First-principles data

PBE run on SnWO5 [Pmn21] finished: unit-cell volume (14 atoms) = 203.0 Å³, volume per atom = 14.50 Å³
r²SCAN run on CoNi₂Ga [P4/mmm, No. 123] finished: unit-cell volume (Z = 1) = 45.31 Å³, volume per atom = 11.33 Å³